[AM05] PdIn2 (space group Fm-3m): density of states within about 0.2 eV of the Fermi energy = 0.374 states/eV per atom, average Fermi velocity = 11.69 10⁵ m/s
[TM] PdV2AsS4 (space group P-3m1): density of states within about 0.2 eV of the Fermi energy = 0.487 states/eV per atom
[HSE12s] ZnCd (space group Pm-3m): density of states within about 0.2 eV of the Fermi energy = 0.321 states/eV per atom
[r2SCAN+rVV10] Ni5Nb (space group F-43m), external pressure of 6 GPa: density of states within about 0.2 eV of the Fermi energy = 0.696 states/eV per atom
[LDA (VWN)] PtRhV4 (space group F-43m), (001) plane strained biaxially by +3.6%: density of states within about 0.2 eV of the Fermi energy = 0.966 states/eV per atom
[r²SCAN] In2LiPtTi2 (space group P-6m2): density of states within about 0.2 eV of the Fermi energy = 0.803 states/eV per atom, direction-averaged Drude plasma frequency = 3.417 eV, Drude plasma frequency for light polarized in the basal plane = 2.063 eV, c-axis unscreened plasma energy = 5.150 eV, ρ × λ (directional average) = 13.50 10⁻¹⁶ Ω m², ρ_0λ within the basal plane = 33.14 10⁻¹⁶ Ω m²
[r2SCAN+rVV10] SiGe2C (space group P3m1): density of states within about 0.2 eV of the Fermi energy = 0.250 states/eV per atom
[BEEF-vdW] tin ditelluride (space group R-3m): density of states within about 0.2 eV of the Fermi energy = 0.563 states/eV per atom
[PBEsol] PdNb2Si2 (space group Immm), -1.5% axial strain in the [100] direction: density of states within about 0.2 eV of the Fermi energy = 0.338 states/eV per atom, strain energy E_s = 2.449 meV atom⁻¹, uniaxial tensile stress (negative in compression) = -3.470 GPa
[HSE06] Ag5ScAs (space group P4/mmm), in the ScPd5As lattice: density of states within about 0.2 eV of the Fermi energy = 0.373 states/eV per atom
[rSCAN] Cu4PtAl5 (space group P4/mmm), on the lattice of Ir4PtAl5: density of states within about 0.2 eV of the Fermi energy = 0.270 states/eV per atom
[LAK] Al3PtY4 (space group Pmm2): density of states within about 0.2 eV of the Fermi energy = 0.687 states/eV per atom
[PBEsol+SOC] YCuMnGe2 (space group I-4m2): density of states within about 0.2 eV of the Fermi energy = 0.530 states/eV per atom, maximum local spin moment = 2.894 μB, largest orbital moment magnitude on any atom = 0.014 μB
[mBEEF] AuO (space group C2/c): density of states within about 0.2 eV of the Fermi energy = 0.203 states/eV per atom
[r²SCAN] V2CrMo (space group P4/mmm): density of states within about 0.2 eV of the Fermi energy = 0.868 states/eV per atom, average Fermi velocity = 5.009 10⁵ m/s
[LDA] Zn3Rh2La (space group P6/mmm), +2% axial strain in the [1-100] direction: density of states within about 0.2 eV of the Fermi energy = 0.501 states/eV per atom